Mo3B2 (No. 127) / r2SCAN meta-GGA / thermal expansion at 300 K (a) 5.9 ppm/K / thermal expansion at 300 K (b) 5.9 ppm/K / thermal expansion at 300 K (c) 6.3 ppm/K
CoNiSi4 (No. 123) / r2SCAN meta-GGA / thermal expansion at 300 K (a) 8.7 ppm/K / thermal expansion at 300 K (b) 8.7 ppm/K / thermal expansion at 300 K (c) 7.6 ppm/K
CaCrP2O7 (No. 2) / r2SCAN+U / thermal expansion at 300 K (a) 9.7 ppm/K / thermal expansion at 300 K (b) 3.0 ppm/K / thermal expansion at 300 K (c) 16.5 ppm/K
Cu4SiP8 (No. 88) / r2SCAN meta-GGA / thermal expansion at 300 K (a) 15.3 ppm/K / thermal expansion at 300 K (b) 15.3 ppm/K / thermal expansion at 300 K (c) 5.4 ppm/K
SrAu2O4 (No. 88) / r2SCAN meta-GGA / thermal expansion at 300 K (a) 10.3 ppm/K / thermal expansion at 300 K (b) 10.3 ppm/K / thermal expansion at 300 K (c) 5.3 ppm/K